[r²SCAN] GeMoO4 (Pc): net magnetic moment = 0.00 μB/formula unit
[PBE] Ca2VBr3Cl3 (P2/m): magnetic moment = 3.00 μB/formula unit
[r2SCAN+rVV10] InI3 (R-3): net moment = 0.00 μB/formula unit
[r2SCAN+U+rVV10] RbMn(O2)Cl3 (Pcca): net magnetic moment = 0.00 μB per formula unit
[PBEsol] NbRuCoAl (F-43m) (remark: other calculations of this phase find no net moment): total magnetic moment per formula unit = 0.95 μB
[r2SCAN+rVV10] Ba3AuI5 (Pnma): total magnetic moment = 0.00 μB per formula unit
[PBEsol] FeCo (Amm2) (remark: doubtful: the cells may be in different spin or electronic states, so their differences needn't come from the stated change): total magnetic moment = 0.36 μB per formula unit
[r²SCAN] manganochromite (MnCr2O4): magnetic moment per formula unit = 1.00 μB
[r²SCAN] Sr2Eu2Bi2O (I4/mmm): M_tot per f.u. = 14.0 μ_B
[revTPSS] Ta3AlC (Cmcm): net magnetic moment = 0.00 μB per formula unit
[r2SCAN+U] Mn5VO8 (P-1) (remark: the magnetic order is undecided): magnetic moment = 2.00 μB per formula unit
[r²SCAN] Co4Au5 (I4/mmm) (remark: the magnetic order is undecided): magnetic moment = 0.00 μB per formula unit